Al₄GaInAs₄P₂ in Cm; MACE-MPA-0+D3(BJ) (machine-learned potential); volume of the unit cell: 545.3 Å³; number of atoms in the cell: 24; volume per atom: 22.72 Å³
Pb5SnS6 in C2/m; WC; volume of the unit cell: 617.5 Å³; number of atoms in the cell: 24
Tb$_{5}$Ir$_{4}$Ge$_{10}$ in P4/mbm; r2SCAN meta-GGA; volume of the unit cell: 728.5 Å³; number of formula units Z: 2
ErSBr in Pmmn; rVV10; volume of the unit cell: 172.6 Å³; number of formula units Z: 2; volume per atom: 28.77 Å³
Ru$_{2}$Ni in I4/mmm; vdW-DF-C09; volume of the unit cell: 75.53 Å³; number of atoms in the cell: 6
SmPdSn in P-62m; r2SCAN meta-GGA; volume of the unit cell (Z = 3): 201.9 Å³
Ba4Zn6TlGaSn8 in I-42m; HSE03; volume of the unit cell (Z = 2): 1077 Å³; volume per atom: 26.93 Å³
ordered ZnSn$_{0.5}$Ge$_{0.5}$N$_{2}$ in Pc; DFT (PBEsol); volume of the unit cell (16 atoms): 197.6 Å³